Simulation summary

Crystal, Symmetry, Method, Remark, Result
cubic Mn3Co8Si5, "Pm-3m, #221", DFT (r2SCAN), -, unit cell volume (Z = 1) 173.0 Å³
monoclinic Tl2PtI6, "P21/c, #14", DFT-PBE, -, unit cell volume 722.0 Å³; number of formula units Z 2
rhombohedral TiSeHBr, "R3m, #160", r2SCAN+D3(BJ), -, unit cell volume (hexagonal axes) 200.3 Å³; number of formula units Z 3
tetragonal Ba3Sc2Cu2O5S2, "I4/mmm, #139", WC, -, conventional cell volume (Z = 2) 457.2 Å³
orthorhombic Pb2Ga2O5, "Immm, #71", SOGGA, -, cell volume 381.5 Å³; number of atoms in the cell 18
orthorhombic Ca6CuPd2Au3, "Cmmm, #65", vdW-DF3-opt1, -, conventional cell volume (24 atoms) 524.3 Å³
rhombohedral Ga2Al3P2Sb3, "R3m, #160", hybrid DFT (HSE06), -, cell volume (hexagonal axes) 763.3 Å³; number of formula units Z 3
trigonal Hf2NbCN2, "P-3m1, #164", DFT-PBEsol, -, unit cell volume 68.22 Å³; number of atoms in the cell 6
rhombohedral Sc6Ni13Pt3Si7, "R3m, #160", DFT (r2SCAN), -, "cell volume V (hexagonal axes, 87 atoms) 1155 Å³"
Li2SnTe2, P-3m1, r2SCAN+rVV10, -, unit-cell volume 134.1 Å³; number of atoms in the cell 5; volume per atom 26.82 Å³
orthorhombic TaTi3Co2, "Fmm2, #42", EAM (force field), doubtful: it relaxed to a cell whose proportions differ from the given one's by over 8%, unit cell volume (24 atoms) 373.2 Å³; volume per atom 15.55 Å³
KZn2BO3Cl2, R32, PBE0, -, "unit cell volume (hexagonal axes, 27 atoms) 570.4 Å³"